DFT results

Q: What does HSE06 give for monoclinic AgPd₂F₅ [C2/m, No. 12]?
A: The theoretical band-gap energy is 2.36 eV.

Task: estimate the r²SCAN result for cubic MnNiRuGe [F4̄3m, No. 216].
Answer: theoretical band-gap energy 0.00 eV